Calculated properties

1. Hf2S3Te in P-3m1: rev-vdW-DF2 magnetic moment 0.00 μB per formula unit
2. CScSiTc2 in Cmcm: DFT-r2SCAN magnetic moment 0.00 μB per formula unit
3. Rh2SnY2 in P4/mbm: DFT-PBE magnetic moment 0.00 μB per formula unit
4. Sb2Sc3Se in C2/m: DFT-r2SCAN magnetic moment 0.00 μB per formula unit
5. Al3O24Ru4ScSr8 in Pm-3m: DFT-r2SCAN magnetic moment 0.00 μB per formula unit
6. Fe2Co6H in Fm-3m: DFT-r2SCAN magnetic moment 16.0 μB per formula unit
7. CNdPRu2 in Cmcm: TASK (remark: another spin order may be lower) magnetic moment 3.4 μB per formula unit
8. BN5Sn3 in Pbam: DFT-r2SCAN magnetic moment 0.00 μB per formula unit
9. ZnMnTeO6 in P312: r²SCAN+U+rVV10 magnetic moment 0.00 μB per formula unit
10. PrRbSe4 in I4/mcm: r²SCAN+rVV10 (remark: 4f moments left out) magnetic moment 0.00 μB per formula unit
11. Cu2Nb in Fd-3m: DFT-HSE06 (remark: doubtful; another spin order may be lower) magnetic moment 1.50 μB per formula unit
12. BaHfAg4 in Pmma: DFT-r2SCAN magnetic moment 0.00 μB per formula unit